Calculated properties

r2SCAN+U run on natrochalcite-type NaNi2H3S2O10 finished: valence band effective density of states Nv at room temperature = 1.3e+20 cm⁻³, E(VB) − E(VB−1) in the spin channel of the valence-band maximum = 0.46 eV, splitting between the highest spin-up and highest spin-down valence states = 0.55 eV
DFT (r2SCAN) run on HfVRhAl in No. 216 finished: valence band effective density of states Nv at room temperature = 1.1e+19 cm⁻³, E(VB) − E(VB−1) in the spin channel of the valence-band maximum = 0.00 eV, splitting between the highest spin-up and highest spin-down valence states = 0.44 eV
r2SCAN+U run on CaCo2Si4O12 in No. 5 finished: valence band effective density of states Nv at room temperature = 1.5e+20 cm⁻³, E(VB) − E(VB−1) in the spin channel of the valence-band maximum = 0.23 eV, splitting between the highest spin-up and highest spin-down valence states = 0.10 eV
r2SCAN+U run on SrCo3(CO3)4 in No. 146 finished: valence band effective density of states Nv at room temperature = 2.7e+20 cm⁻³, E(VB) − E(VB−1) in the spin channel of the valence-band maximum = 0.03 eV, splitting between the highest spin-up and highest spin-down valence states = 0.09 eV
r2SCAN+U run on GdMgFe2O6 in No. 1 finished: valence band effective density of states Nv at room temperature = 8.1e+19 cm⁻³, E(VB) − E(VB−1) in the spin channel of the valence-band maximum = 0.20 eV, splitting between the highest spin-up and highest spin-down valence states = 0.02 eV
r2SCAN+U run on Li2AgVCl6 in No. 146 finished: valence band effective density of states Nv at room temperature = 7.6e+20 cm⁻³, E(VB) − E(VB−1) in the spin channel of the valence-band maximum = 0.00 eV, splitting between the highest spin-up and highest spin-down valence states = 0.21 eV
r2SCAN+U run on LuTiF6 in No. 71 finished: valence band effective density of states Nv at room temperature = 7.2e+20 cm⁻³
DFT (r2SCAN) run on CeYS3 in Pnma finished: valence band effective density of states Nv at room temperature = 2.8e+20 cm⁻³, E(VB) − E(VB−1) in the spin channel of the valence-band maximum = 0.00 eV, splitting between the highest spin-up and highest spin-down valence states = 1.09 eV
r2SCAN+rVV10 run on Li2PuBr6 in No. 163 finished: valence band effective density of states Nv at room temperature = 5.4e+19 cm⁻³, E(VB) − E(VB−1) in the spin channel of the valence-band maximum = 0.00 eV, splitting between the highest spin-up and highest spin-down valence states = 0.52 eV
DFT (r2SCAN) run on La3GdHf4O14 in R-3m finished: valence band effective density of states Nv at room temperature = 1.3e+20 cm⁻³, E(VB) − E(VB−1) in the spin channel of the valence-band maximum = 0.00 eV, splitting between the highest spin-up and highest spin-down valence states = 0.01 eV
DFT (r2SCAN) run on Ce2HfSe5 in No. 62 finished: valence band effective density of states Nv at room temperature = 3.1e+20 cm⁻³, E(VB) − E(VB−1) in the spin channel of the valence-band maximum = 0.00 eV, splitting between the highest spin-up and highest spin-down valence states = 0.37 eV
r2SCAN+U run on V4OF11 in No. 1 finished: valence band effective density of states Nv at room temperature = 9.9e+20 cm⁻³, E(VB) − E(VB−1) in the spin channel of the valence-band maximum = 0.02 eV
r2SCAN+U run on MnSb4O6Cl2 in No. 19 finished: valence band effective density of states Nv at room temperature = 3.3e+20 cm⁻³, E(VB) − E(VB−1) in the spin channel of the valence-band maximum = 0.00 eV, splitting between the highest spin-up and highest spin-down valence states = 0.07 eV
DFT (r2SCAN) run on Li3RhNp2Se6 in No. 12 finished: valence band effective density of states Nv at room temperature = 8e+19 cm⁻³, E(VB) − E(VB−1) in the spin channel of the valence-band maximum = 0.15 eV, splitting between the highest spin-up and highest spin-down valence states = 1.07 eV
r2SCAN+U+rVV10 run on Rb2CoBr2F2 in No. 12 finished: valence band effective density of states Nv at room temperature = 4.4e+20 cm⁻³, E(VB) − E(VB−1) in the spin channel of the valence-band maximum = 0.42 eV, splitting between the highest spin-up and highest spin-down valence states = 0.18 eV
r2SCAN+rVV10 run on Cs2LiCmI6 in Fm-3m finished: valence band effective density of states Nv at room temperature = 2.6e+20 cm⁻³, E(VB) − E(VB−1) in the spin channel of the valence-band maximum = 0.00 eV, splitting between the highest spin-up and highest spin-down valence states = 0.00 eV